full-Heusler Fe2VSn | r2SCANh (remark: in its own antiferromagnetic order) | total magnetic moment: 0.00 μB/formula unit
cubic BeTe (space group Pm-3n, no. 223) | r²SCAN | net magnetic moment: 0.00 μB per formula unit
KPt4Ga3 (space group P4/mmm) | r2SCAN+rVV10 | total magnetic moment: 0.00 μB per formula unit
monoclinic KNbO3 (space group Cc, no. 9) | r²SCAN | total magnetic moment: 0.00 μB/formula unit
Li2HfF6 (space group P-31m) | HSE06 | magnetic moment per formula unit: 0.00 μB
NiTcO3 (space group R-3) | HSE06 | net magnetic moment: 0.00 μB/formula unit
triclinic PbBiO2F (space group P-1, no. 2) | r²SCAN | net moment per formula unit: 0.00 μB
Ti3O5 (space group Cmcm) | r²SCAN | magnetic moment: 2.0 μB per formula unit
monoclinic FeCoPd2Ni5 (space group Cm, no. 8) | PBEsol (remark: another spin order may be lower) | net magnetic moment: 8.49 μB/formula unit
cubic Na3AsS3 (space group P213, no. 198) | r²SCAN | total magnetic moment per formula unit: 0.00 Bohr magnetons
rhombohedral AuMnS2 (space group R-3m, no. 166) | LDA | total magnetic moment per formula unit: 1.99 Bohr magnetons
hexagonal CeIrSb (space group P63mc, no. 186) | r²SCAN | total magnetic moment: 0.00 μB per formula unit
monoclinic PbNiPdF6 (space group Pc, no. 7) | r2SCAN+U | total magnetic moment: 0.00 μB/formula unit
cubic Zr3AgN (space group Pm-3m, no. 221) | r²SCAN | magnetic moment: 0.00 μB per formula unit
rhombohedral LiMgTi2NbC2O3 (space group R3m, no. 160) | r²SCAN | magnetic moment: 0.00 μB/formula unit
ThPb (space group Fm-3m) | r2SCAN+rVV10 | total spin moment: 0.00 μB/formula unit
KGeBr3 (space group R3c) | r2SCAN+rVV10 | total magnetic moment: 0.00 μB/formula unit
Fe2MnGa (space group Fm-3m) | PBE0 (remark: in its own antiferromagnetic order) | total magnetic moment per formula unit: 0.00 Bohr magnetons
hexagonal BaIr2Zn3 (space group P6/mmm, no. 191) | r²SCAN | total magnetic moment per formula unit: 0.00 Bohr magnetons
Mg2CuAs2O8 (space group P-1) | r²SCAN (remark: other calculations of this phase find no net moment) | net moment: 1.00 μB/formula unit
orthorhombic NbCo2As3 (space group Pmn21, no. 31) | r2SCAN+rVV10 (remark: the magnetic order is undecided) | net magnetic moment: 0.42 μB/formula unit
hexagonal PdFe2 (space group P63/mmc, no. 194) | PBE | magnetic moment: 6.02 μB per formula unit
monoclinic Ag2HgSiSeS3 (space group Cm, no. 8) | r2SCANh | magnetic moment: 0.00 μB per formula unit
KBiCuBr6 (space group C2) | r2SCAN+rVV10 | total spin moment per formula unit: 0.00 μB
A15 Nb3Ge (space group Pm-3n) | BEEF-vdW | net moment: 0.00 μB/formula unit
orthorhombic Co3Pt2Cu3Al8 (space group Pmm2, no. 25) | LDA | total magnetic moment: 0.48 μB/formula unit
tetragonal TiRh | LDA | total spin moment: 0.00 μB per formula unit
monoclinic Yb3YS6 (space group P21/m, no. 11) | r²SCAN | total magnetic moment: 0.00 μB/formula unit
SnReS4 (space group C2/m) | r2SCAN+rVV10 (remark: another spin order may be lower) | net magnetic moment: 2.64 μB per formula unit
rhombohedral SrCuF6 (space group R-3m, no. 166) | r²SCAN | net magnetic moment: 1.00 μB per formula unit
hexagonal Zr3OsGa5 (space group P-62m, no. 189) | PBEsol | total magnetic moment: 0.00 μB per formula unit
trigonal RhTeI (space group P3m1, no. 156) | r2SCAN+rVV10 | total spin moment: 0.00 μB per formula unit